r2SCAN+rVV10 gives Bi2 Pb3 in No. 166 a cell volume (hexagonal axes, Z = 3) of 457.7 Å³ and a volume per atom of 30.51 Å³.

GGA-PBEsol predicts that Cd3 S4 Zn1 in No. 215 has a cell volume of 185.2 Å³ and a number of formula units Z of 1.